First-principles data

| crystal | symmetry | functional | result |
|---|---|---|---|
| MnP-type iridium monosilicide | Pnma | r²SCAN | conventional cell volume (Z = 4) 113.4 Å³; volume per atom 14.17 Å³ |
| trigonal TaSeTe | P3m1 | r²SCAN+D3(BJ) | conventional cell volume 73.53 Å³; number of formula units Z 1; volume per atom 24.51 Å³ |
| TiAlN2 | P4/mmm | LDA | conventional cell volume (Z = 1) 34.96 Å³; volume per atom 8.741 Å³ |
| cubic HgNb$_3$ | Pm$\bar{3}$n | GGA-PBEsol | conventional cell volume (Z = 2) 142.9 Å³ |
| InBiGaAlSb4 | C2 | PET-OMAD-S (machine-learned potential) | conventional cell volume 535.5 Å³; number of formula units Z 2; volume per atom 33.47 Å³ |
| hexagonal Au$_2$Hf | P6/mmm | PET-OMat-S (machine-learned potential) | conventional cell volume (Z = 1) 55.62 Å³ |
| cubic BiNbCaNaO$_6$ | F$\bar{4}$3m | MACE-MPA-0 (machine-learned potential) | conventional cell volume 595.2 Å³; number of atoms in the cell 40 |
| post-perovskite magnesium metagermanate | Cmcm | MACE-MPA-0 (machine-learned potential) | conventional cell volume (Z = 4) 188.4 Å³ |
| AlB2-type vanadium diboride | - | r²SCAN | conventional cell volume 23.25 Å³; number of atoms in the cell 3 |
| hexagonal SnRuSc | P$\bar{6}$2m | r²SCAN | conventional cell volume 166.9 Å³; number of formula units Z 3; volume per atom 18.54 Å³ |
| orthorhombic Rh$_4$YNaB$_4$ | F222 | r²SCAN | conventional cell volume (40 atoms) 562.4 Å³; volume per atom 14.06 Å³ |
| HoScB4 | P6/mmm | r²SCAN | conventional cell volume (Z = 1) 65.58 Å³ |
| cubic AlIn$_7$Sb$_8$ | F$\bar{4}$3m | HSE06+D3 | conventional cell volume 2090 Å³; number of formula units Z 4 |
| TmTh2Pt2AgSn3 | P3m1 | r²SCAN+rVV10 | conventional cell volume (9 atoms) 227.9 Å³ |
| orthorhombic Sn$_2$ZnCdO$_6$ | Pmc2$_1$ | r²SCAN | conventional cell volume 231.6 Å³; number of formula units Z 2 |
| hexagonal PtY$_6$Sb$_2$ | P$\bar{6}$2m | r²SCAN | conventional cell volume (Z = 1) 248.4 Å³ |